Computed values

BiSc3 [P63/mmc, no. 194] by r²SCAN -> energy of formation -0.37 eV/atom
scandium monophosphide [Fm-3m, no. 225], at the lattice parameters of ScAs by LDA -> density of states within about 0.2 eV of the Fermi level 0.133 states/eV per atom